Simulation summary

PET-OMAD-S (machine-learned potential) gives CuAl3 [P4/mmm] an elastic stiffness constant C44 of 34.93 GPa, a polycrystalline Poisson's ratio ν (Hill average) of 0.313, a polycrystalline longitudinal elastic wave velocity v_l of 5.884 km s⁻¹, a polycrystalline transverse sound velocity of 3.069 km s⁻¹ and a Debye temperature from elastic constants of 418.4 K.
DFT (PBEsol) predicts that half-Heusler MgNiBi [F-43m] has an elastic stiffness constant C44 of 36.85 GPa, a polycrystalline Poisson's ratio ν (Hill average) of 0.281, a polycrystalline longitudinal elastic wave velocity v_l of 3.955 km s⁻¹, a polycrystalline transverse sound velocity of 2.181 km s⁻¹ and a Debye temperature from elastic constants of 268.2 K.
In experiments on MgAg (Pm-3m), the C44 is 47.55 GPa (beta', single crystal, 300 K). DFT (PBE) predicts that B2 MgAg has an elastic stiffness constant C44 of 48.95 GPa, a polycrystalline Poisson's ratio ν (Hill average) of 0.305, a polycrystalline longitudinal elastic wave velocity v_l of 4.159 km s⁻¹, a polycrystalline transverse sound velocity of 2.202 km s⁻¹ and a Debye temperature from elastic constants of 277.0 K.
DFT (PBEsol) gives CaCN2 [R-3m] (at 4 GPa) an elastic stiffness constant C44 of -1.59 GPa.